Calculated properties

Q: What does r2SCAN+rVV10 give for monoclinic La₃AsPO in P2₁/m?
A: The energy above hull is 33 meV/atom, the cohesive energy is 5.92 eV/atom, the states at Fermi level is 0.36 per eV per atom, the unenhanced Sommerfeld coefficient is 5.10 mJ/(mol K²) and the density is 5.49 g/cm³.

Task: estimate the r2SCAN+U+rVV10 result for rhombohedral Ag₂CuMnCl₆ in R3.
Answer: energy above hull 72 meV/atom, states at Fermi level 0.53 per eV per atom, unenhanced Sommerfeld coefficient 12.5 mJ/(mol K²) and density 4.16 g/cm³

Task: estimate the DFT (r2SCAN) result for orthorhombic LaNi₆Sn₆ in Immm.
Answer: energy above hull 137 meV/atom, cohesive energy 4.19 eV/atom, states at Fermi level 0.47 per eV per atom, unenhanced Sommerfeld coefficient 14.6 mJ/(mol K²), density 8.98 g/cm³ and formation energy with spin-orbit coupling -0.231 eV/atom

Q: What does DFT (r2SCAN) give for hexagonal Ca₂RhGa₃ in P6₃/mmc?
A: The energy above hull is 1 meV/atom, the cohesive energy is 3.70 eV/atom, the states at Fermi level is 0.40 per eV per atom, the unenhanced Sommerfeld coefficient is 5.70 mJ/(mol K²) and the density is 5.72 g/cm³.